First-principles data

r²SCAN, against HSE06's band edges predicts that As in an interstitial position (As_i) in kyanite (Al2SiO5) in P-1, triclinic has a position of the defect's donor level below E_CBM of 3.00 eV, an acceptor CTL w.r.t. VBM of 4.70 eV and an energy separation between the deepest defect level and the nearest band edge of 3.67 eV.
r²SCAN+rVV10, against HSE06's band edges gives a substitutional P impurity at the S site (P_S) in orthorhombic germanium disulphide in Ibam, orthorhombic a position of the defect's donor level below E_CBM of 1.87 eV, an acceptor CTL w.r.t. VBM of 2.06 eV, an energy separation between the deepest defect level and the nearest band edge of 1.16 eV, an acceptor-related emission peak energy of 1.73 eV and a classical capture barrier of 2.27 eV.
r²SCAN, against HSE06's band edges gives a substitutional Sc impurity at the Ti site (Sc_Ti) in n = 3 Ruddlesden–Popper Ti3Sr4O10 a position of the defect's donor level below E_CBM of 3.10 eV, an acceptor CTL w.r.t. VBM of 0.43 eV, an energy separation between the deepest defect level and the nearest band edge of 0.43 eV, a defect emission peak energy of 1.86 eV and a classical capture barrier of 0.80 eV.
r²SCAN, against HSE06's band edges predicts that a substitutional N impurity at the O site (N_O) in keatite (silicon(IV) oxide) has a position of the defect's donor level below E_CBM of 6.17 eV, an energy separation between the deepest defect level and the nearest band edge of 3.66 eV, an acceptor CTL w.r.t. VBM of 3.66 eV, a classical capture barrier of 0.92 eV and an acceptor-related emission peak energy of 2.37 eV.